[LDA] SiPN₃ in Amm2, #38: unit-cell volume = 107.3 Å³, number of atoms in the cell = 10
[r2SCAN] V4MnNiIrSn in Pmmm: volume of the unit cell = 113.6 Å³, number of atoms in the cell = 8
[PET-OMat-S (machine-learned potential)] ScTaGe4 in F222: cell volume (24 atoms) = 415.0 Å³
[r²SCAN+rVV10] Cs₂SbBrCl₄ in Cm, #8: unit-cell volume (Z = 2) = 562.1 Å³
[PBEsol] Li₂NaZnF₆ in I4/m, #87: cell volume = 242.5 Å³, number of atoms in the cell = 20
[r2SCAN] MgCoIr in Cmcm, #63: unit cell volume (Z = 8) = 348.7 Å³
[PET-OMAD-S (machine-learned potential)] Al₃InTe₄ in Pm-3m, #221: volume of the conventional unit cell = 204.0 Å³, number of formula units Z = 1
[PBEsol] ordered In₀.₂Ga₀.₈P₀.₈Sb₀.₂ in Cm, #8: unit-cell volume (20 atoms) = 452.3 Å³
[r2SCAN] Eu₂Mo₃O₁₂ (europium molybdate) in C2/c, #15: volume of the unit cell (Z = 4) = 946.6 Å³, volume per atom = 13.92 Å³
[GAM] Sc3Cu2Sn3 in P-62m: unit cell volume = 162.0 Å³, number of formula units Z = 1
[AM05] WCu₂Ag in P4/mmm, #123: unit cell volume = 54.72 Å³, number of atoms in the cell = 4, volume per atom = 13.68 Å³
[SevenNet-0+D3(BJ) (machine-learned potential)] BaCaF₄ in R-3m, #166: cell volume V (hexagonal axes) = 306.1 Å³, number of formula units Z = 3